Simulation summary

| Formula | Symmetry | System | Theory | Result |
|---|---|---|---|---|
| InAlP2 | P-4m2 | Al vacancy, in the growth that favours it most | r²SCAN with HSE06 band edges | E_form at the VBM (q = +3) 1.29 eV; E_form at the VBM (q = +2) 1.71 eV; E_form at the VBM (q = +1) 1.81 eV; E_form at the VBM (q = 0) 3.33 eV; E_form at the VBM (q = -1) 4.49 eV; E_form at the VBM (q = -2) 5.52 eV |
| Hf₂Fe₃Pt | P6₃/mmc | - | r²SCAN+SOC | orbital magnetic moment of iron with spins along c 0.052 μ_B; orbital magnetic moment of iron with spins along the a axis 0.065 μ_B |
| Ni₈ZnSi₂ | Immm | (013) surface plane, spin polarisation off | r2SCAN meta-GGA | surface formation energy 2.2 J m-2 |
| Pt₂Al₃ | P3̄m1 | - | r²SCAN-L | average volume per atom 16 Å³/atom |
| Sc₂Pt₂In₃Ga | Cm | - | r2SCAN meta-GGA | Vzz at the Ga nucleus 5.80 ×10²¹ V/m²; quadrupole asymmetry parameter for gallium 0.44; magnitude of e²qQ/h at the Ga site 24.0 MHz; highest zero-field quadrupole resonance frequency of the Ga nuclei 12.4 MHz |
| AgAuNb₂Se₄ | P3̄m1 | - | r2SCAN meta-GGA | average QTAIM charge of Ag 0.24 e; average QTAIM charge of Au 0.06 e; average QTAIM charge of Nb 1.36 e; average QTAIM charge of Se -0.76 e |
| PdSb2O6 | P-31m | - | r²SCAN shifted to the HSE06 gap | refractive index extrapolated to infinite wavelength 2.13; electronic contribution to the dielectric constant 4.52; RI at 589 nm 2.24; static electronic birefringence 0.013; birefringence at a wavelength of 589 nm 0.016; constringence 10 |
| potassium trichlorocadmate | Pnma | - | r²SCAN+rVV10 | second-order elastic constant C11 32.8 GPa; second-order elastic constant C12 21.7 GPa; second-order elastic constant C13 20.3 GPa; second-order elastic constant C22 52.4 GPa; second-order elastic constant C23 19.6 GPa; second-order elastic constant C33 43.0 GPa |
| C₄H₈ClN₃O | P2₁/c | - | r²SCAN+rVV10 | H–N nearest-neighbor distance 1.02 Å; C–H nearest-neighbor distance 1.09 Å; C–O nearest-neighbor distance 1.21 Å; C–N nearest-neighbor distance 1.31 Å; H–Cl nearest-neighbor distance 2.14 Å |
| Y2Sc4S9 | P-3c1 | - | r2SCAN meta-GGA | electron band mass 1.90 mₑ |
| silver(II) trifluoromethanesulfonate | P1̄ | - | r²SCAN+rVV10 | shear elastic modulus 7.1 GPa; modulus of elasticity 18.8 GPa; lateral contraction ratio ν 0.32; theoretical density 3.02 g/cm³; bulk modulus 16.7 GPa; AU 3.4 |
| BaLaIn | P4/nmm | - | r2SCAN meta-GGA | Ba-5d N(EF) per eV per Ba atom 0.29; La-5d N(EF) per eV per La atom 0.69; La-4f N(EF) per eV per La atom 0.057; In-5s N(EF) per eV per In atom 0.009; In-5p N(EF) per eV per In atom 0.38 |
| Mo₂SSe₂Te | P3m1 | - | HSE03 | theoretical minimum vertical band gap 0.878 eV |
| Zr2Ir | I4/mcm | (211) surface, ending in Ir over Zr | r2SCAN meta-GGA | average surface stress (fxx + fyy)/2 (positive in tension) 1.7 N/m |
| Li₂CdSiO₄ | Pmn2₁ | conduction electrons | r²SCAN+SOC | maximum S²σ/τ at 300 K 2.7 ×10¹⁰ W/(m K² s); maximum S²σ/τ at 600 K 7.6 ×10¹⁰ W/(m K² s); maximum S²σ/τ at 900 K 14 ×10¹⁰ W/(m K² s) |
| LaAlSi | I4₁md | - | r2SCAN meta-GGA | ρ × λ (worst axis) 128 ×10⁻¹⁶ Ω m² |
| MnAu₇ | Fm3̄m | - | r2SCAN meta-GGA | Vzz at the Mn nucleus -0.13 ×10²¹ V/m²; quadrupole asymmetry parameter for manganese 0.00; magnitude of e²qQ/h at the Mn site 1.00 MHz; highest zero-field quadrupole resonance frequency of the Mn nuclei 0.301 MHz |
| Rb₂CaSn₂Se₄ | C2/m | - | r²SCAN+rVV10 | formation energy per atom -1.2 eV per atom |
| BaSrP₂F₁₀ | Imm2 | in the unit cell of BaSrB₂F₁₀ | DFT (PBEsol) | theoretical VBM–CBM gap 3.9 eV |
| LiCa4P3N6 | Im-3m | on the lattice of LiCa4B3N6 | HSE06 hybrid DFT | N(E) within ~0.4 eV of EF 0.228 states/eV per atom |
| La6GeN4 | Cmcm | - | HSE06 hybrid DFT | theoretical VBM–CBM gap 0.0 eV |
| TiWN₂ | P4/mmm | - | r2SCAN meta-GGA | theoretical density 10.96 g/cm³; signed distance to the hull of all other phases (positive above) 321 meV atom⁻¹; total DOS at the Fermi energy 0.50 per eV per atom |
| CoPdO₄ | Imm2 | - | HSE06 hybrid DFT | magnitude of the largest Co magnetic moment within atomic spheres 2.98 μ_B; magnitude of the largest O magnetic moment within atomic spheres 0.26 μ_B; magnitude of the largest Pd magnetic moment within atomic spheres 0.20 μ_B |
| LaCe₂Rh₂Pd₂Si₄ | Immm | - | r2SCAN meta-GGA | Vzz at the Pd nucleus 19.7 ×10²¹ V/m²; quadrupole asymmetry parameter for palladium 0.17; magnitude of e²qQ/h at the Pd site 315 MHz; highest zero-field quadrupole resonance frequency of the Pd nuclei 93.9 MHz |
| Nb₂Ni₃Si | R3̄m | - | r²SCAN+SOC | orbital magnetic moment of nickel with spins along c 0.031 μ_B; orbital magnetic moment of nickel with spins along the a axis 0.027 μ_B |
| TaNb₁₂Pt₃ | Pmmm | - | r2SCAN meta-GGA | ρ × λ (worst axis) 25.4 ×10⁻¹⁶ Ω m² |
| Mg₂Ga₃ | P4/mbm | - | r2SCAN meta-GGA | shortest Ga–Ga bond length 2.54 Å; Mg–Ga nearest-neighbor distance 2.81 Å |
| Sc₅CuSe₈ | F4̄3m | - | DFT (PBEsol) | formation energy per atom -1.5 eV per atom |
| Ca4N2Se | Cmcm | - | r2SCAN meta-GGA | average volume per atom 20 Å³/atom |
| Ca₂ThPuN₄ | P2/m | - | r²SCAN shifted to the HSE06 gap | theoretical onset–gap separation (E_onset − E_gap) 0.07 eV; direct absorption onset at α = 10 μm⁻¹ 2.11 eV; direct-transition absorption coefficient α(589 nm) 9.2 per μm; ideal solar conversion efficiency of a 0.5 micron thick PV cell without phonon-assisted absorption 26.2 % |
| Ta₃AlC₂ MAX phase | - | (101̄1) surface plane, terminated by C over Ta and AlC | r2SCAN meta-GGA | vacuum work function 4.5 eV |
| silver copper selenide | Pnma | - | r2SCAN meta-GGA | ΔE(VB1–VB2) 0.00 eV |